Calculated properties

At the PET-OMAD-S (machine-learned potential) level, TiNb2C3 (space group Immm) shows a shear modulus (VRH average) of 151.8 GPa, a Young's modulus E in the Hill approximation of 381.5 GPa, a ν (Hill average) of 0.257, a longitudinal acoustic velocity (polycrystalline average) of 8.137 km/s, a shear sound speed (polycrystalline) of 4.656 km/s and a Debye temperature Θ_D from the average sound velocity of 699.8 K. In experiments on Pd2Al3 (P-3m1), the density is 6.132 g/cm³ (X-ray). At the optB86b-vdW level, delta-Pd2Al3 (space group P-3m1) shows a density ρ of 6.09 g/cc and an electronic density of states at the Fermi level N(E_F) of 0.243 per eV per atom.